DFT results

crystal  symmetry  theory  result
monoclinic Ga<sub>2</sub>Li<sub>2</sub>SiS<sub>6</sub>  Cc, no. 9  MACE-MPA-0+D3(BJ) (machine-learned potential)  cell volume V 879.7 Å³; number of formula units Z 4
rock-salt TaC  Fm-3m  DFT-r2SCAN  cell volume (Z = 4) 89.02 Å³
monoclinic ordered Sn<sub>0.25</sub>Ge<sub>0.75</sub>O<sub>2</sub>  C2/m, no. 12  rigid-ion Morse (force field)  cell volume (24 atoms) 240.0 Å³
Zn3InSnSe2  R-3m  DFT-r2SCAN  unit-cell volume (hexagonal axes, Z = 3) 431.4 Å³
tetragonal VZnLa<sub>2</sub>O<sub>6</sub>  P4/mmm, no. 123  DFT-PBEsol  volume of the conventional unit cell 117.2 Å³; number of atoms in the cell 10; volume per atom 11.72 Å³
orthorhombic ordered Ta<sub>0.5</sub>Nb<sub>0.5</sub>MoP<sub>2</sub>  Amm2, no. 38  DFT-r2SCAN  unit cell volume (16 atoms) 242.3 Å³
ScInS2  R3m  DFT-r2SCAN  volume of the conventional unit cell (hexagonal axes, Z = 3) 273.0 Å³
trigonal GaIn<sub>2</sub>SiSe<sub>3</sub>  P-3m1, no. 164  HSE06+D3  unit cell volume 357.3 Å³; number of atoms in the cell 14
monoclinic NbTaO<sub>5</sub>  P2<sub>1</sub>/m, no. 11  SevenNet-l3i5 (machine-learned potential)  unit cell volume 199.4 Å³; number of formula units Z 2; volume per atom 14.24 Å³
monoclinic W<sub>2</sub>AlCuO<sub>8</sub>  P2/c, no. 13  DFT-r2SCAN  unit-cell volume (24 atoms) 248.9 Å³
NaAgCdS2  P2/m  r2SCAN+rVV10  unit cell volume (Z = 2) 211.5 Å³; volume per atom 21.15 Å³
RuNi3GeSi3  Pm  DFT (LDA)  unit-cell volume (Z = 1) 98.53 Å³; volume per atom 12.32 Å³
BaTi3Nb4O17  Cmcm  DFT-r2SCAN  cell volume 1265 Å³; number of atoms in the cell 100
monoclinic GaAu<sub>2</sub>Te<sub>3</sub>  Cc, no. 9  DFT-r2SCAN  cell volume V 719.9 Å³; number of formula units Z 4; volume per atom 29.99 Å³
rhombohedral BiGeSbSe<sub>4</sub>  R3m, no. 160  r2SCAN+rVV10  cell volume (hexagonal axes, Z = 3) 552.7 Å³
orthorhombic CuIrSc  Cmcm, no. 63  DFT-r2SCAN  cell volume (Z = 4) 191.5 Å³
CaNb2O6  Fm-3m  PBE+U  unit cell volume 495.8 Å³; number of formula units Z 4
monoclinic RuTi<sub>2</sub>O<sub>5</sub>  C2/c, no. 15  r2SCAN+U  cell volume V (32 atoms) 340.2 Å³
TiNbVW  F-43m  DFT-r2SCAN  unit cell volume 259.8 Å³; number of formula units Z 4
orthorhombic In<sub>7</sub>Ni<sub>5</sub>Sc  Imm2, no. 44  DFT-r2SCAN  volume of the conventional unit cell 445.1 Å³; number of atoms in the cell 26
cubic HfOSe  P2<sub>1</sub>3, no. 198  r2SCAN+rVV10  unit cell volume 193.7 Å³; number of formula units Z 4
trigonal Ga<sub>2</sub>Au<sub>2</sub>SSe<sub>3</sub>  P3m1, no. 156  PBE+D3(BJ)  unit cell volume 175.7 Å³; number of formula units Z 1
GaAlP2  P-4m2  DFT (LDA)  unit cell volume 79.29 Å³; number of atoms in the cell 4; volume per atom 19.82 Å³
cubic ordered Sr<sub>0.25</sub>Ca<sub>0.75</sub>O  Pm-3m, no. 221  OFR2  cell volume V 116.2 Å³; number of atoms in the cell 8; volume per atom 14.53 Å³
tetragonal B<sub>5</sub>N<sub>2</sub>P<sub>2</sub>As  I-4m2, no. 119  DFT-PBEsol  volume of the conventional unit cell (20 atoms) 190.7 Å³
orthorhombic RhGeAs  Pmn2<sub>1</sub>, no. 31  DFT-HSE06  unit-cell volume (6 atoms) 99.78 Å³
orthorhombic Zr<sub>3</sub>SiO<sub>8</sub>  Amm2, no. 38  DFT-r2SCAN  conventional cell volume (Z = 2) 261.1 Å³
1T-TaSe<sub>2</sub>  P-3m1, no. 164  r2SCAN+rVV10  volume of the conventional unit cell 66.33 Å³; number of formula units Z 1
hexagonal Sn<sub>3</sub>Y<sub>10</sub>Te<sub>3</sub>  P-62m, no. 189  DFT-r2SCAN  conventional cell volume (Z = 1) 446.9 Å³
monoclinic HfAl<sub>2</sub>Se<sub>5</sub>  P2<sub>1</sub>/m, no. 11  r2SCAN+rVV10  unit-cell volume (Z = 2) 403.4 Å³; volume per atom 25.21 Å³
Cu4B4TeSSe6  P1  PET-OMAD-S (machine-learned potential)  unit cell volume 267.0 Å³; number of formula units Z 1
orthorhombic Nb<sub>5</sub>Ta<sub>6</sub>Ti  Immm, no. 71  DFT-r2SCAN  unit cell volume (Z = 2) 430.8 Å³